With HSE06, we obtain for Am2(CN2)Cl2 (C2/m) a calculated band-gap energy of 1.92 eV.
Calculations on NaGe₂N₃ (Cmc2₁) with HSE06 yield a calculated band-gap energy of 4.01 eV.
Calculations on MnTi2S6 (P-3m1) with HSE06 yield a calculated band-gap energy of 0.58 eV.
With HSE06, we obtain for ordered ZnIn₀.₈₇₅Al₀.₁₂₅S₂Cl (P2) a calculated band-gap energy of 2.90 eV.
Calculations on KAg₂NbBr₈ (P-1) with HSE06 yield a calculated band-gap energy of 0.94 eV.
Calculations on the Rh₃Ga (111) surface (Pm-3m) (6.6 Å thick layer) with r2SCAN+SOC yield a calculated band-gap energy of 0.00 eV.
With r2SCAN, we obtain for AgBi₃O₆ (Cmc2₁) a calculated band-gap energy of 0.00 eV.
With HSE06, we obtain for AgIn(SO₄)₂ (C2/m) a calculated band-gap energy of 4.31 eV.
Calculations on TiMo₃S₆Te₂ (P3m1) with BEEF-vdW yield a calculated band-gap energy of 0.00 eV.
Calculations on BaAgP (P-6m2) (-4.5% uniaxial strain along [0001], other dimensions held) with HSE06 yield a calculated band-gap energy of 0.79 eV.
Calculations on ordered Ba₀.₅Sr₀.₅Au₂O₂ (I-4m2) with HSE06 yield a calculated band-gap energy of 2.51 eV.
With HSE06, we obtain for Ti₃VIn₂ (P4/mmm) (at a pressure of 10 GPa) a calculated band-gap energy of 0.00 eV.
Calculations on TaMoC₂ (R3m) with HSE06 yield a calculated band-gap energy of 0.00 eV.
With HSE06, we obtain for Ge (Im-3m) a calculated band-gap energy of 0.00 eV.
With r2SCAN, we obtain for La₂RuZn₃ (R-3m) a calculated band-gap energy of 0.00 eV.
With HSE06, we obtain for C24H38Si2 (P-1) a calculated band-gap energy of 3.65 eV.